Crystal, Functional, Remark, Net moment [μB/formula unit]
rock-salt iron(II) oxide, LDA, other calculations of this phase find no net moment, 3.97